Computed values

A neutral Fe vacancy in Fe3Al2Si4 (Cmcm) (site 4c at 0 0.15 0.25, Fe-rich) was studied in r²SCAN, where its energy of formation with atoms fixed at their unrelaxed positions equals 2.68 eV and its ΔM_tot equals 0.0 Bohr magnetons.

A neutral phosphorus monovacancy (VP) in Na₆WP₄ (#186) (Wyckoff position 6c at (0.19, 0.81, 0.61), P-rich limit) was studied in r²SCAN, where its energy of formation with atoms fixed at their unrelaxed positions equals 3.47 eV and its ΔM_tot equals 1 Bohr magnetons.

A neutral C vacancy in TiCr2AlC2 (P63/mmc) (C-rich) was studied in r²SCAN, where its energy of formation with atoms fixed at their unrelaxed positions equals 1.63 eV and its ΔM_tot equals 0.9 Bohr magnetons.

Within r²SCAN, a neutral platinum monovacancy (VPt) in L12 Fe₃Pt (Pt-rich) is found to have an energy of formation with atoms fixed at their unrelaxed positions of 3.24 eV and a ΔM_tot of -0.2 Bohr magnetons.

A neutral tellurium monovacancy (VTe) in AgMg₂AlTe₄ (#121) (Te-rich) was studied in r2SCAN+rVV10, where its energy of formation with atoms fixed at their unrelaxed positions equals 4.20 eV and its ΔM_tot equals 0.0 Bohr magnetons.

Within r²SCAN, a neutral Al vacancy in YAl2Ge2 (P-3m1) (Al-rich) is found to have an energy of formation with atoms fixed at their unrelaxed positions of 0.20 eV.